First-principles data

Formula	Space group	Case	Functional	Result	observed
Li5Cu(PO4)(P2O7)	P-1	-	r²SCAN+U	convex hull distance ΔE_hull 35 meV/atom; D_calc 2.76 g cm⁻³	-
Ni₃InGe₂	P6/mmm	compare: mixture	DFT (PBEsol)	volume V from the PBE functional revised for solids (PBEsol) 14.57 Å3/atom; energy of formation ΔEf (GGA-PBEsol) -0.332 eV/atom	-
Fe₂CrBr₈	Cm	-	HSE06 hybrid DFT	calculated smallest direct gap 1.50 eV	-
CdSnAsP	I2₁2₁2₁	-	r²SCAN+rVV10	calculated electronic band gap 0.4 eV	-
BeZnGe₂As₄	I4̄	[100], [001] shear strain component = +4.5%	PET-MAD-S 1.6+D3(BJ) (machine-learned potential)	strain-induced change in total energy 7.796 meV/atom; shear stress component 2.648 GPa	-
wurtzite MgSe	P63mc	-4.5% biaxial strain in the (10-10) plane	PET-OMat-S (machine-learned potential)	V/N 26 Å3/atom	-
SmAuBi₂	P4/nmm	-	r²SCAN+rVV10	enthalpy of formation -0.6 eV/atom	-
Dy₂O₂S	P3̄m1	-	r²SCANh	D_calc 7.94 g cm⁻³; formation energy with respect to competing phases -116 meV/atom	density 7.88 g/cm³ (X-ray)
CaTi₂O₄	Cmcm	neutral oxygen monovacancy, 4a position, fractional coordinates 0, 0, 0, oxygen-rich environment	r²SCAN+U	net moment change 0.0 μB	-
CaPdF₄	I4/mcm	-	G0W0 from r²SCAN	calculated G₀W₀ gap 4.91 eV	-
CoGe4	I4/mmm	-	r2SCAN meta-GGA	Ge quadrupolar coupling magnitude 40.5 MHz; highest Ge NQR frequency 6.69 MHz	-
pyrochlore Y₂Ge₂O₇	-	(211) facet	r2SCAN meta-GGA	surface ionisation energy 6.0 eV	-